DFT-PBEsol run on nickel (Ni) finished: cell volume = 41.47 Å³, number of atoms in the cell = 4
MACE-MPA-0 (machine-learned potential) run on B19 TiPt [Pmma] finished: unit cell volume (4 atoms) = 62.54 Å³
MACE-MPA-0 (machine-learned potential) run on BiGeIn3 [P21/m] finished: cell volume V (10 atoms) = 271.0 Å³, volume per atom = 27.10 Å³
DFT (LDA) run on ordered Zn0.5Cd0.5At2 [P2221] finished: volume of the conventional unit cell (12 atoms) = 475.0 Å³
SevenNet-l3i5 (machine-learned potential) run on Fe3Ni2 [P4/mmm] finished: volume of the conventional unit cell = 114.2 Å³, number of atoms in the cell = 10
PET-OMAD-S (machine-learned potential) run on Au2CuIn [I-4m2] finished: cell volume V = 132.1 Å³, number of atoms in the cell = 8
r2SCAN+D3(BJ) run on oxammite (C2H10N2O5) finished: cell volume V (38 atoms) = 298.7 Å³
HISS run on AuGa3Sc2 [P3m1] finished: unit cell volume = 109.3 Å³, number of formula units Z = 1
r2SCAN+rVV10 run on Ge2IrNi [Pmc21] finished: conventional cell volume (8 atoms) = 114.6 Å³
DFT-PBEsol run on B2KLiO4 [I-4] finished: unit cell volume = 144.0 Å³, number of atoms in the cell = 16
rev-vdW-DF2 run on ClH3K4 [Pm-3m] finished: unit cell volume = 207.7 Å³, number of atoms in the cell = 8
AM05 run on Cd4As3P5 [P2] finished: cell volume V = 273.0 Å³, number of formula units Z = 1, volume per atom = 22.75 Å³
DFT-HSE06 run on CoCr3 [Pm-3n] (remark: doubtful) finished: volume of the conventional unit cell (Z = 2) = 88.73 Å³
MACE-MPA-0 (machine-learned potential) run on MgPb2Sn2Te5 [Imm2] finished: conventional cell volume (Z = 2) = 655.0 Å³
PET-OMAD-S (machine-learned potential) run on Ca3N4Sb4Sr [Cm] finished: conventional cell volume (24 atoms) = 502.2 Å³
CHGNet 0.3.0 (machine-learned potential) run on L10 iron palladium (remark: doubtful: it relaxed to a cell whose proportions differ from the given one's by over 8%) finished: conventional cell volume (Z = 1) = 27.72 Å³
MACE-MPA-0 (machine-learned potential) run on Mo8Ta [I4/mmm] finished: cell volume (18 atoms) = 287.2 Å³
BEEF-vdW run on Heusler Co2MnSi finished: unit cell volume (Z = 4) = 179.8 Å³
r2SCAN+U run on Cl2F5K3Ni2 [I4/mmm] finished: unit cell volume = 393.8 Å³, number of atoms in the cell = 24, volume per atom = 16.41 Å³
rev-vdW-DF2 run on MoS2Se2Sn [P3m1] finished: cell volume V (6 atoms) = 130.8 Å³
DFT (LDA) run on AlNaO4Sn [I-4] finished: cell volume = 209.7 Å³, number of formula units Z = 2, volume per atom = 14.98 Å³
DFT-r2SCAN run on Ag12Sr [I4/mmm] finished: conventional cell volume = 503.9 Å³, number of formula units Z = 2
MACE-MPA-0 (machine-learned potential) run on Sc6N5 [C2/m] finished: unit cell volume = 278.9 Å³, number of formula units Z = 2
DFT-PBEsol run on CdCl6Ge [R-3] finished: cell volume V (hexagonal axes) = 542.8 Å³, number of atoms in the cell = 24
DFT-r2SCAN run on Ga2MgPt2Zn2 [R-3m] finished: unit cell volume (hexagonal axes) = 333.4 Å³, number of atoms in the cell = 21, volume per atom = 15.88 Å³
r2SCAN+rVV10 run on NaPb2LaCl8 [P2/m] finished: volume of the conventional unit cell = 365.9 Å³, number of formula units Z = 1, volume per atom = 30.49 Å³
PET-MAD-S 1.6 (machine-learned potential) run on As2Ga5N2Sb [Cm] finished: unit cell volume (20 atoms) = 367.3 Å³
DFT-r2SCAN run on AsBiGa2O6 [C2/c] finished: cell volume V (40 atoms) = 559.6 Å³
DFT-PBE run on B2Os3Y [P6/mmm] finished: unit-cell volume (6 atoms) = 80.94 Å³
SCAN run on AsIMg2 [R3m] finished: cell volume V (hexagonal axes) = 380.4 Å³, number of atoms in the cell = 12
PET-MAD-S 1.6 (machine-learned potential) run on Al3As8B5 [Cm] finished: unit cell volume (Z = 2) = 555.5 Å³
PBE0 run on B16Ca7O48SbZr8 [P-1] finished: conventional cell volume = 920.8 Å³, number of formula units Z = 1